{"formula": "TaP", "sg": "R3m", "xc": "r2SCAN", "volume of the conventional unit cell (hexagonal axes) [Å³]": 191.3, "number of formula units Z": 6}
{"formula": "YMg2Ga4", "sg": "C2/c", "xc": "r2SCAN", "volume of the conventional unit cell (Z = 4) [Å³]": 559.2}
{"formula": "B3N2As", "sg": "C2/m", "xc": "GFN1-xTB (tight binding)", "volume of the conventional unit cell (24 atoms) [Å³]": 229.1}
{"formula": "Sc3Ti2Si3", "sg": "P63/mcm", "xc": "r2SCAN", "volume of the conventional unit cell [Å³]": 283.7, "number of formula units Z": 2, "volume per atom [Å³]": 17.73}
{"formula": "SnNbAsO6", "sg": "P312", "xc": "HSE06", "volume of the conventional unit cell (9 atoms) [Å³]": 105.3}
{"formula": "CsNi2Ge2", "sg": "I4/mmm", "xc": "r2SCAN", "volume of the conventional unit cell (10 atoms) [Å³]": 229.8}
{"formula": "ThRuBi", "sg": "F-43m", "xc": "r2SCAN+rVV10", "volume of the conventional unit cell [Å³]": 308.2, "number of atoms in the cell": 12}
{"formula": "Fe2IrAl3", "sg": "P4/mmm", "xc": "PET-OMat-S (machine-learned potential)", "volume of the conventional unit cell [Å³]": 74.92, "number of formula units Z": 1}
{"formula": "YRhZn2Cd2", "sg": "Imm2", "xc": "PBEsol", "volume of the conventional unit cell (12 atoms) [Å³]": 209.7}
{"formula": "Zr4N5", "sg": "Cmcm", "xc": "r2SCAN", "volume of the conventional unit cell [Å³]": 454.7, "number of atoms in the cell": 36, "volume per atom [Å³]": 12.63}
{"formula": "GdPtHgZn", "sg": "F-43m", "xc": "PET-OMat-S (machine-learned potential)", "volume of the conventional unit cell [Å³]": 329.4, "number of formula units Z": 4}
{"formula": "CuGaAl", "sg": "Pmmm", "xc": "PET-OMAD-S (machine-learned potential)", "volume of the conventional unit cell [Å³]": 47.73, "number of formula units Z": 1, "volume per atom [Å³]": 15.91}
{"formula": "L12 Pt3Cd", "xc": "PBE", "volume of the conventional unit cell (Z = 1) [Å³]": 65.80, "volume per atom [Å³]": 16.45}
{"formula": "MgZn2P2", "sg": "P-3m1", "xc": "r2SCAN+rVV10", "volume of the conventional unit cell (Z = 1) [Å³]": 85.50, "volume per atom [Å³]": 17.10}
{"formula": "HfMoB2", "sg": "Amm2", "xc": "r2SCAN", "volume of the conventional unit cell [Å³]": 91.20, "number of formula units Z": 2, "volume per atom [Å³]": 11.40}
{"formula": "In4AlP5", "sg": "I-4m2", "xc": "LDA", "volume of the conventional unit cell [Å³]": 480.7, "number of atoms in the cell": 20}
{"formula": "Y3ZrSn2", "sg": "P-4m2", "xc": "PBEsol", "volume of the conventional unit cell (6 atoms) [Å³]": 159.1}
{"formula": "B2 ScRh", "xc": "r2SCAN", "volume of the conventional unit cell [Å³]": 33.26, "number of atoms in the cell": 2, "volume per atom [Å³]": 16.63}
{"formula": "TiSiC2", "sg": "R3m", "xc": "PET-OMAD-S+D3(BJ) (machine-learned potential)", "volume of the conventional unit cell (hexagonal axes, 12 atoms) [Å³]": 136.7}
{"formula": "Ga2AlP3", "sg": "I-4m2", "xc": "PET-OMat-S (machine-learned potential)", "volume of the conventional unit cell (12 atoms) [Å³]": 250.5}
{"formula": "Nd2TiO2N2", "sg": "Cmce", "xc": "r2SCAN", "volume of the conventional unit cell (28 atoms) [Å³]": 381.9, "volume per atom [Å³]": 13.64}
{"formula": "MgScSn6", "sg": "P4/mmm", "xc": "SOGGA11", "volume of the conventional unit cell [Å³]": 206.8, "number of formula units Z": 1, "volume per atom [Å³]": 25.85}
{"formula": "ReAuZn2", "sg": "P4/mmm", "xc": "PBEsol", "volume of the conventional unit cell [Å³]": 58.46, "number of atoms in the cell": 4}
{"formula": "Sr(OCN)2", "sg": "Fdd2", "xc": "r2SCAN", "volume of the conventional unit cell (56 atoms) [Å³]": 812.6}